Simulation summary

When C on O's site in A-type Y2O3 (P-3m1) (site 1a at 0 0 0) is calculated with HSE (remark: further charges may be stable), the (+1/-1) thermodynamic transition level above the valence band edge is 2.85 eV, the (+1/-1) thermodynamic transition level below the conduction band edge is 2.90 eV, the (-1/-2) thermodynamic transition level above the valence band edge is 3.50 eV and the (-1/-2) thermodynamic transition level below the conduction band edge is 2.25 eV.

Measurements on GaAs (F-43m) find a defect level above the valence band of 0.031 eV (for Zn, shallow acceptor) and a defect level above the valence band of 0.0307 eV (for Zn, acceptor, Ga site). We ran HSE on zinc substituting for gallium (ZnGa) in wurtzite gallium arsenide and found that its acceptor ionization energy (0/-1) is 0.04 eV and its (0/-1) thermodynamic transition level below the conduction band edge is 1.31 eV.

We ran r2SCAN with HSE06 band edges on iron substituting for neodymium in PbFCl-type neodymium oxide chloride (remark: 4f levels left out) and found that its (+1/0) thermodynamic transition level above the valence band edge is 2.04 eV, its donor ionization energy (+1/0) is 4.02 eV, its acceptor ionization energy (0/-1) is 3.12 eV, its (0/-1) thermodynamic transition level below the conduction band edge is 2.94 eV and its (-1/-2) thermodynamic transition level above the valence band edge is 5.88 eV.

When barium substituting for potassium (BaK) in antiperovskite K₃OI is calculated with HSE, the (+1/0) thermodynamic transition level above the valence band edge is 2.30 eV and the donor ionization energy (+1/0) is 0.08 eV.

We ran DD-RSH-CAM on Li on Cd's site in Cd2(SO4)(OH)2 (C2/c) (remark: further charges may be stable) and found that its acceptor ionization energy (0/-1) is 2.61 eV and its (0/-1) thermodynamic transition level below the conduction band edge is 4.31 eV.

When a missing oxygen atom (VO) in YScO₃ (yttrium scandate) (Ibca) (site 16f at 0.12 0.11 0.16) is calculated with DD-RSH-CAM (remark: further charges may be stable), the (-1/-2) thermodynamic transition level above the valence band edge is 6.65 eV and the (-1/-2) thermodynamic transition level below the conduction band edge is 0.30 eV.

We ran HSE on Cl on O's site in Y2Mo3O12 (Pba2) (site 4c at 0.18 0.37 0.64) and found that its (+1/0) thermodynamic transition level above the valence band edge is 3.94 eV and its donor ionization energy (+1/0) is 1.10 eV.

We ran r²SCAN on fluorine substituting for nitrogen (FN) in Si₄N₂O₅ glass (mean over sites) (remark: the same calculation in HSE06 failed its lab check in oxides; a learned potential made the glass) and found that its (+2/+1) thermodynamic transition level above the valence band edge is 1.36 eV, its (+1/0) thermodynamic transition level above the valence band edge is 0.37 eV, its acceptor ionization energy (0/-1) is 3.79 eV and its (+2/0) thermodynamic transition level above the valence band edge is 0.87 eV.